Task: estimate the r2SCAN+rVV10 result for monoclinic Sr2GaGeAs [P21/m].
Answer: Sr-4d N(EF) per eV per Sr atom 0.014, Ga-4s N(EF) per eV per Ga atom 0.001, Ga-4p N(EF) per eV per Ga atom 0.023, Ge-4s N(EF) per eV per Ge atom 0.00, Ge-4p N(EF) per eV per Ge atom 0.006 and As-4s N(EF) per eV per As atom 0.00

Task: estimate the r²SCAN result for monoclinic Ti6C3ON2 [C2/m].
Answer: Ti-3d N(EF) per eV per Ti atom 0.55, C-2p N(EF) per eV per C atom 0.065, O-2p N(EF) per eV per O atom 0.094 and N-2p N(EF) per eV per N atom 0.084

Task: estimate the r²SCAN result for tetragonal ZrMnPt6 [P4/mmm].
Answer: Zr-4d N(EF) per eV per Zr atom 0.23, Mn-3d N(EF) per eV per Mn atom 0.21 and Pt-5d N(EF) per eV per Pt atom 0.74

Q: What does r²SCAN give for hexagonal LaPdPt3B [P6/mmm]?
A: The La-5d N(EF) per eV per La atom is 0.51, the La-4f N(EF) per eV per La atom is 0.058, the Pd-4d N(EF) per eV per Pd atom is 0.19, the Pt-5d N(EF) per eV per Pt atom is 0.16 and the B-2p N(EF) per eV per B atom is 0.21.

Task: estimate the r²SCAN result for Sr2Pd6InSb [C2/m].
Answer: Sr-4d N(EF) per eV per Sr atom 0.20, Pd-4d N(EF) per eV per Pd atom 0.32, In-5s N(EF) per eV per In atom 0.021, In-5p N(EF) per eV per In atom 0.57, Sb-5s N(EF) per eV per Sb atom 0.041 and Sb-5p N(EF) per eV per Sb atom 0.88

Task: estimate the r²SCAN result for orthorhombic Mg4AuBi [Pmc21].
Answer: Au-5d N(EF) per eV per Au atom 0.024, Bi-6s N(EF) per eV per Bi atom 0.012 and Bi-6p N(EF) per eV per Bi atom 0.20

Q: What does r²SCAN give for tetragonal LaZrTi [P4/nmm]?
A: The La-5d N(EF) per eV per La atom is 1.05, the La-4f N(EF) per eV per La atom is 0.16, the Zr-4d N(EF) per eV per Zr atom is 0.83 and the Ti-3d N(EF) per eV per Ti atom is 0.95.

Task: estimate the r²SCAN result for tetragonal La3Ag [P4/mmm].
Answer: La-5d N(EF) per eV per La atom 1.38, La-4f N(EF) per eV per La atom 0.14 and Ag-4d N(EF) per eV per Ag atom 0.070

Q: What does r²SCAN give for orthorhombic Cr2MnIrN [Pmm2]?
A: The Cr-3d N(EF) per eV per Cr atom is 0.95, the Mn-3d N(EF) per eV per Mn atom is 0.45, the Ir-5d N(EF) per eV per Ir atom is 0.83 and the N-2p N(EF) per eV per N atom is 0.16.

Q: What does r²SCAN give for Ni3PtO [Pm-3m]?
A: The Ni-3d N(EF) per eV per Ni atom is 0.70, the Pt-5d N(EF) per eV per Pt atom is 0.50 and the O-2p N(EF) per eV per O atom is 0.16.

Task: estimate the r²SCAN result for hexagonal Hf2TaB6 [P6/mmm].
Answer: Hf-5d N(EF) per eV per Hf atom 0.33, Ta-5d N(EF) per eV per Ta atom 0.53 and B-2p N(EF) per eV per B atom 0.076

Q: What does r²SCAN give for tetragonal Ba4Mg3Au [P4/mmm]?
A: The Ba-5d N(EF) per eV per Ba atom is 1.22 and the Au-5d N(EF) per eV per Au atom is 0.062.

Task: estimate the r2SCAN+rVV10 result for tetragonal BaSnTe2F [P4/nmm].
Answer: Ba-5d N(EF) per eV per Ba atom 0.084, Sn-5s N(EF) per eV per Sn atom 0.33, Sn-5p N(EF) per eV per Sn atom 0.16, Te-5s N(EF) per eV per Te atom 0.008, Te-5p N(EF) per eV per Te atom 0.69 and F-2p N(EF) per eV per F atom 0.011

Task: estimate the r²SCAN result for hexagonal SrNiAs [P-6m2].
Answer: Sr-4d N(EF) per eV per Sr atom 0.24, Ni-3d N(EF) per eV per Ni atom 1.00, As-4s N(EF) per eV per As atom 0.019 and As-4p N(EF) per eV per As atom 0.50

Task: estimate the r²SCAN result for YScS [P3m1].
Answer: Y-4d N(EF) per eV per Y atom 0.61, Sc-3d N(EF) per eV per Sc atom 0.73 and S-3p N(EF) per eV per S atom 0.048

Task: estimate the r²SCAN result for hexagonal NbReSi [P-62m].
Answer: Nb-4d N(EF) per eV per Nb atom 1.13, Re-5d N(EF) per eV per Re atom 0.79 and Si-3p N(EF) per eV per Si atom 0.072

Task: estimate the r²SCAN result for Y2Mg3In [Fmmm].
Answer: Y-4d N(EF) per eV per Y atom 1.30, In-5s N(EF) per eV per In atom 0.012 and In-5p N(EF) per eV per In atom 0.49

Task: estimate the r2SCAN+rVV10 result for monoclinic CaY3Bi4 [P2/c].
Answer: Ca-3d N(EF) per eV per Ca atom 0.20, Y-4d N(EF) per eV per Y atom 0.18, Bi-6s N(EF) per eV per Bi atom 0.003 and Bi-6p N(EF) per eV per Bi atom 0.42

Task: estimate the r²SCAN result for orthorhombic WRh2Cu [Pmmn].
Answer: W-5d N(EF) per eV per W atom 0.51, Rh-4d N(EF) per eV per Rh atom 0.37 and Cu-3d N(EF) per eV per Cu atom 0.13

Q: What does r²SCAN give for MgZr2Nb [P4/mmm]?
A: The Zr-4d N(EF) per eV per Zr atom is 0.99 and the Nb-4d N(EF) per eV per Nb atom is 1.11.

Task: estimate the r²SCAN result for trigonal ScPd2In2 [P-3m1].
Answer: Sc-3d N(EF) per eV per Sc atom 0.50, Pd-4d N(EF) per eV per Pd atom 0.12, In-5s N(EF) per eV per In atom 0.029 and In-5p N(EF) per eV per In atom 0.33

Q: What does r²SCAN give for orthorhombic MgCo2B6 [Immm]?
A: The Co-3d N(EF) per eV per Co atom is 0.43 and the B-2p N(EF) per eV per B atom is 0.13.

Task: estimate the r²SCAN result for tetragonal Au12In3Ga [P4/mmm].
Answer: Au-5d N(EF) per eV per Au atom 0.10, In-5s N(EF) per eV per In atom 0.13, In-5p N(EF) per eV per In atom 0.43, Ga-4s N(EF) per eV per Ga atom 0.18 and Ga-4p N(EF) per eV per Ga atom 0.49

Q: What does r²SCAN give for monoclinic CaCo3P2 [C2/m]?
A: The Ca-3d N(EF) per eV per Ca atom is 0.18, the Co-3d N(EF) per eV per Co atom is 0.43 and the P-3p N(EF) per eV per P atom is 0.17.

Q: What does r²SCAN give for tetragonal FePd6Au [P4/mmm]?
A: The Fe-3d N(EF) per eV per Fe atom is 0.40, the Pd-4d N(EF) per eV per Pd atom is 0.78 and the Au-5d N(EF) per eV per Au atom is 0.22.

Q: What does r²SCAN give for tetragonal Ta2Nb5Mo [I4/mmm]?
A: The Ta-5d N(EF) per eV per Ta atom is 1.10, the Nb-4d N(EF) per eV per Nb atom is 1.05 and the Mo-4d N(EF) per eV per Mo atom is 0.86.

Q: What does r²SCAN give for tetragonal Sc2Pd2Bi [P4/mbm]?
A: The Sc-3d N(EF) per eV per Sc atom is 0.76, the Pd-4d N(EF) per eV per Pd atom is 0.12, the Bi-6s N(EF) per eV per Bi atom is 0.047 and the Bi-6p N(EF) per eV per Bi atom is 0.32.

Q: What does r²SCAN give for Ba2Ag3GaAl4 [P-4m2]?
A: The Ba-5d N(EF) per eV per Ba atom is 0.71, the Ag-4d N(EF) per eV per Ag atom is 0.068, the Ga-4s N(EF) per eV per Ga atom is 0.047, the Ga-4p N(EF) per eV per Ga atom is 0.29 and the Al-3p N(EF) per eV per Al atom is 0.68.

Q: What does r²SCAN give for cubic ScCoCuGa [F-43m]?
A: The Sc-3d N(EF) per eV per Sc atom is 0.64, the Co-3d N(EF) per eV per Co atom is 0.38, the Cu-3d N(EF) per eV per Cu atom is 0.13, the Ga-4s N(EF) per eV per Ga atom is 0.017 and the Ga-4p N(EF) per eV per Ga atom is 0.33.

Q: What does r2SCAN+rVV10 give for tetragonal CaLa2SnO [P4/mmm]?
A: The Ca-3d N(EF) per eV per Ca atom is 0.49, the La-5d N(EF) per eV per La atom is 1.16, the La-4f N(EF) per eV per La atom is 0.17, the Sn-5s N(EF) per eV per Sn atom is 0.015, the Sn-5p N(EF) per eV per Sn atom is 0.20 and the O-2p N(EF) per eV per O atom is 0.081.

Task: estimate the r²SCAN result for TiVGeC [P-3m1].
Answer: Ti-3d N(EF) per eV per Ti atom 0.44, V-3d N(EF) per eV per V atom 0.72, Ge-4s N(EF) per eV per Ge atom 0.015, Ge-4p N(EF) per eV per Ge atom 0.17 and C-2p N(EF) per eV per C atom 0.045

Q: What does r²SCAN give for orthorhombic Au3In2Si [Cmcm]?
A: The Au-5d N(EF) per eV per Au atom is 0.069, the In-5s N(EF) per eV per In atom is 0.11, the In-5p N(EF) per eV per In atom is 0.28 and the Si-3p N(EF) per eV per Si atom is 0.30.